formula & symmetry & functional & largest principal refractive index in the long-wavelength limit & effective single-oscillator energy [eV] \\
\hline
Sr$_5$ZrTi$_4$O$_{15}$ (strontium zirconium titanium oxide) & R-3m & r²SCAN with the gap of HSE06, with independent particles & 2.17 & 7.6 \\
γ-TeO$_2$ & - & r²SCAN with the gap of HSE06, with independent particles & 2.11 & 7.5 \\